Computed values

[Boltzmann equation in PET-MAD, on a structure that the potential relaxed and DFT didn't] O6 Sn2 Ti1 (P42/mnm), temperature: 300: relative coherence contribution to the lattice thermal conductivity at room temperature (BTE, machine-learned potential) = 2.00 %, four-phonon scattering fraction for heat-carrying phonons at room temperature (BTE, MLIP) = 4.0 %, phonon mean free path at 50% cumulative lattice thermal conductivity at room temperature (BTE, machine-learning potential) = 55.1 nm, 300 K lattice thermal conductivity (LTC) along a from the Peierls–Boltzmann equation using a machine-learned potential = 18.52 W m⁻¹ K⁻¹, bb component of the lattice thermal conductivity tensor at room temperature (BTE with MLIP force constants) = 18.52 W m⁻¹ K⁻¹, lattice thermal conductivity along [001] at room temperature obtained by solving the BTE with MLIP force constants = 20.34 W m⁻¹ K⁻¹
[r2SCAN] SrNi3Zn6 (R3m): resistivity × MFP, worst axis = 22.4 ×10⁻¹⁶ Ω m²
[r2SCAN] Ag9 Mg2 Sr1 (R-3m): V_zz(Sr) = 2.96 ×10²¹ V/m², η_Q(Sr) = 0.00, magnitude of e²qQ/h at the Sr site = 21.8 MHz, highest ν_NQR(Sr) = 3.63 MHz, V_zz(Mg) = -0.07 ×10²¹ V/m², η_Q(Mg) = 0.00
[r2SCAN+U shifted to the HSE06 gap] Cr3 Li1 O8 (C2/m): direct absorption edge (α = 1 μm⁻¹) = 3.25 eV, computed absorption onset relative to the band gap = 0.10 eV, direct absorption edge (α = 10 μm⁻¹) = 3.36 eV, linear absorption coefficient (direct transitions, 589 nm) = 0.00 per μm, ideal PCE at 0.5 μm absorber thickness (direct transitions only) = 2.5 %